rVV10 gives Hf3Ta5V4 in I4mm (remark: doubtful: it includes the strain energy of another functional's geometry) an excess enthalpy over a mechanical mixture of P4/nmm Ta2V and P4/nmm Hf2V of 42.08 meV atom⁻¹.